compound; theory; unit cell volume [Å³]; number of atoms in the cell
D019 Ti3Sn; SevenNet-l3i5 (machine-learned potential); 144.0; 8